Y<sub>2</sub>CuAgSn (Amm2) by PET-OMAD-S (machine-learned potential) => volume of the unit cell (Z = 2) 215.5 Å³
Ba<sub>4</sub>Mg<sub>2</sub>CuAuSn<sub>4</sub> (Imm2) by r2SCAN+SOC => volume of the unit cell 798.1 Å³, number of atoms in the cell 24, volume per atom 33.25 Å³